Simulation summary

| Compound | Space group | Method | Result |
|---|---|---|---|
| stannite-type CZTSe | - | PBEsol | volume of the unit cell 363.4 Å³; number of formula units Z 2 |
| LiMgH₃ | R3 | r2SCAN | unit cell volume (hexagonal axes, Z = 12) 577.8 Å³ |
| Zr₃Rh₂In₃ | P-62m | r2SCAN | unit cell volume (Z = 1) 160.2 Å³ |
| ZrSn₂S₅Se | P3m1 | r²SCAN+D3(BJ) | unit cell volume 209.8 Å³; number of formula units Z 1 |
| SrO₂ (strontium peroxide) | C2/c | SCAN+rVV10 | volume of the unit cell 177.5 Å³; number of atoms in the cell 12; volume per atom 14.79 Å³ |
| cubic rubidium sulfide | - | SevenNet-l3i5+D3(BJ) (machine-learned potential) | unit cell volume 462.9 Å³; number of formula units Z 4 |
| PbSn | F222 | PET-MAD-S 1.6 (machine-learned potential) | unit cell volume 1206 Å³; number of atoms in the cell 40; volume per atom 30.15 Å³ |
| BaGaSb | P3m1 | LDA | cell volume (3 atoms) 90.19 Å³; volume per atom 30.06 Å³ |
| Mg₃Cu₃Ga₈ | Immm | r2SCAN | conventional cell volume (Z = 2) 455.8 Å³ |
| Y₄MgNi | C2/c | r2SCAN | volume of the unit cell 664.6 Å³; number of atoms in the cell 24 |
| IrSi3 | P63mc | vdW-DF3-opt2 | cell volume V (Z = 2) 125.4 Å³; volume per atom 15.68 Å³ |
| LiCa₂Cd₂Tl | Cmcm | r2SCAN | cell volume V (Z = 4) 602.4 Å³ |